Formula & Symmetry & Case & Theory & Remark & Result \\
\hline
orthorhombic Sr$_{3}$BiP & #62 & - & r2SCAN+rVV10 & - & highest phonon frequency 281 cm-1; highest longitudinal phonon frequency at gamma 281 cm-1; mean phonon frequency 118 cm-1; Debye temperature of the mean phonon frequency 226 K; widest phonon gap 50 cm-1; zero point energy 21.9 meV/atom \\
C3H8N4O2S & P21/c & - & r2SCAN+rVV10 & - & energy above hull 76 meV/atom; cohesive energy 4.31 eV/atom; density 1.55 g/cm³ \\
monoclinic BiGa$_{2}$AlSe$_{6}$ & #15 & - & r2SCAN+rVV10 & - & electrons per atom (filled shells, Al 3p) 1.7; electrons per atom (filled shells, Se 4p) 4.5; band centre from the valence band top (filled shells, Se 4p) -2.17 eV \\
trigonal Pb$_{3}$SSe$_{2}$ & #164 & -0.75% biaxial strain in the (0001) plane & PBEsol & - & volume 27.2 Å³/atom \\
NiPdO3 & R3c & - & r2SCAN+U & - & calculated least direct gap 0.80 eV \\
orthorhombic Rb$_{2}$TeS$_{2}$ & #36 & - & r2SCAN+rVV10 shifted to the HSE06 gap & - & refractive index at long wavelengths 2.28; electronic permittivity 5.18; refractive index at 589 nm 2.66; birefringence at long wavelengths 0.558; birefringence at 589 nm 1.000; onset of direct absorption at 1 per μm 2.03 eV \\
MnFeGa2 & P4/mmm & - & r2SCAN+DMFT at 600 K with a fixed double counting & - & magnetic ions' share of the states at the poorer edge of the gap by DMFT, taken as 0 if there is no gap or a wide band sets it 0.00 % \\
monoclinic SrHf(AsO$_{4}$)$_{2}$ & #12 & - & r2SCAN & - & energy of formation -2.39 eV/atom \\
monoclinic MgRh$_{2}$Cu & #12 & - & r2SCAN & - & plasma frequency 5.29 eV; rms Fermi velocity 4.69 ×10⁵ m/s; resistivity times mean free path 9.33 ×10⁻¹⁶ Ω m²; lowest plasma frequency 3.29 eV; highest plasma frequency 6.48 eV; resistivity times mean free path along best axis 6.65 ×10⁻¹⁶ Ω m² \\
NaBH4 & Pnma & - & HSE06 & - & calculated least direct gap 7.85 eV; calculated band gap with spin-orbit coupling 7.85 eV \\
ScPd4Ag & C2/m & - & r2SCAN & - & wavelength (dip in reflectance) 400 nm; reflectance (dip in reflectance) 51 % \\
monoclinic CuAlTeSe & #9 & Cu antisite on the Al site (Cu$_{Al}$) & r2SCAN with HSE06 band edges & further charges may be stable & transition level above valence band (-1/-2) 1.28 eV; transition level below conduction band (-1/-2) 0.88 eV \\
wurtzite CdTe & P63mc & at 4 GPa & r2SCAN & - & lowest optical phonon at the zone centre (negative if imaginary) 17.59 cm⁻¹ \\
triclinic PdB$_{3}$ & #2 & - & r2SCAN & - & energy above competing phases 52 meV/atom; states at Fermi level 0.11 per eV per atom \\
tetragonal SrTiN$_{2}$(001)/cubic boron phosphide (100) stack & - & - & r2SCAN+rVV10 & - & shortest distance across 1.41 Å; interface dipole -2.71 eV \\
Ra2AmWO6 & Fm-3m & - & HSE06 & - & sizes of the largest moments within atomic spheres (Am) 5.50 μB; sizes of the largest moments within atomic spheres (W) 0.38 μB \\